Simulation summary

Formula & Theory & Result \\
\hline
P-3m1 Sb2Te(0001) on R-3m KLaO2(10-14), fit 2 & r2SCAN+rVV10 & minimum distance across the interface d$_{min}$ 3.09 Å; interface dipole Δ 0.800 eV \\
SmRh(111) on a GeS(100) substrate & r2SCAN+rVV10 & minimum distance across the interface d$_{min}$ 2.40 Å; interface dipole Δ -0.34 eV \\
P63/mmc Ta3AlC2(0001) on P63/mmc SrAgP(10-10) & r2SCAN+rVV10 & minimum distance across the interface d$_{min}$ 2.45 Å; interface dipole Δ 1.39 eV \\
P4/mmm MnAl(201) on F-43m InSb(110) & r2SCAN+rVV10 & minimum distance across the interface d$_{min}$ 2.64 Å; interface dipole Δ 0.0736 eV \\
ScSe(100) on a Gd$_{3}$NbO$_{7}$(010) substrate & r2SCAN+rVV10 & minimum distance across the interface d$_{min}$ 1.93 Å; interface dipole Δ -0.03 eV \\
P-62m Pd2Si(10-10) on Fm-3m Ca(111) & r2SCAN+rVV10 & minimum distance across the interface d$_{min}$ 2.74 Å; junction contact potential 1.58 eV \\
IrSi(101) on a MgO(100) substrate & r2SCAN+rVV10 & minimum distance across the interface d$_{min}$ 1.75 Å; interface dipole Δ 2.09 eV \\
Pt(111) on a NbAs(001) substrate & r2SCAN+rVV10 & minimum distance across the interface d$_{min}$ 2.58 Å \\
Fm-3m Ni(111) on Pa-3 MgSe2(110) & r2SCAN+rVV10 & minimum distance across the interface d$_{min}$ 2.20 Å; interface dipole Δ 0.00 eV \\
VH$_{2}$(111) on an Al$_{5}$C$_{3}$N(0001) substrate & r2SCAN+rVV10 & minimum distance across the interface d$_{min}$ 1.96 Å; interface dipole Δ 1.07 eV \\
TiRu(110) on a Sr$_{3}$BiN(110) substrate & r2SCAN+rVV10 & minimum distance across the interface d$_{min}$ 2.90 Å \\
Au(111) on a Ti$_{2}$O$_{3}$(0001) substrate & r2SCAN+rVV10 & minimum distance across the interface d$_{min}$ 2.79 Å \\
Pd$_{2}$Si(0001) on a MgO$_{2}$H$_{2}$(0001) substrate & r2SCAN+rVV10 & minimum distance across the interface d$_{min}$ 2.56 Å; interface dipole Δ 1.30 eV \\
ScAl$_{3}$(111) on a Ge$_{2}$ON$_{2}$(100) substrate & r2SCAN+rVV10 & minimum distance across the interface d$_{min}$ 1.90 Å; interface dipole Δ -2.93 eV \\
ZrRh$_{3}$(100) on a Zn$_{2}$SnO$_{4}$(001) [spinel (100)] substrate & r2SCAN+rVV10 & minimum distance across the interface d$_{min}$ 2.03 Å; interface dipole Δ 0.69 eV \\
PtAl(100) on a K$_{2}$Te(111) substrate & r2SCAN+rVV10 & minimum distance across the interface d$_{min}$ 2.87 Å; interface dipole Δ 2.83 eV \\
Mo(110) on a cubic C(110) substrate & r2SCAN+rVV10 & minimum distance across the interface d$_{min}$ 2.08 Å \\
Fd-3m LuRh2(110) on Ia-3 In2O3(110) & r2SCAN+rVV10 & minimum distance across the interface d$_{min}$ 2.07 Å \\
MoP(10-10) on a FeF$_{2}$(001) substrate & r2SCAN+rVV10 & minimum distance across the interface d$_{min}$ 2.33 Å; interface dipole Δ 1.63 eV \\
Ti$_{2}$AlN(0001) on a Pd$_{3}$P$_{2}$S$_{8}$(0001) substrate & r2SCAN+rVV10 & minimum distance across the interface d$_{min}$ 2.28 Å; interface dipole Δ -0.62 eV \\
TaB$_{2}$(10-12) on a Cu$_{2}$ZnSiS$_{4}$(110) substrate, lattice match 2 & r2SCAN+rVV10 & minimum distance across the interface d$_{min}$ 2.04 Å; interface dipole Δ 0.118 eV \\
Pt$_{2}$Si(112) on a Cu$_{2}$SiSe$_{3}$(010) substrate & r2SCAN+rVV10 & minimum distance across the interface d$_{min}$ 2.35 Å; interface dipole Δ 0.631 eV \\
Fe(110) on a cubic CuI(110) substrate & r2SCAN+rVV10 & minimum distance across the interface d$_{min}$ 2.38 Å; interface dipole Δ 1.07 eV \\
MoN(10-10) on a Cu$_{3}$TaSe$_{4}$(100) substrate & r2SCAN+rVV10 & minimum distance across the interface d$_{min}$ 2.76 Å \\